{"compound": "Pt₂V₃Nb₃", "space_group": "Pmm2, #25", "method": "r2SCAN", "total spin magnetization with SOC [μB per formula unit]": 0.49}
{"compound": "NaW₇O₂₅P₂", "space_group": "P1, #1", "method": "r²SCAN+U", "total spin magnetization with SOC [μB per formula unit]": 0.18}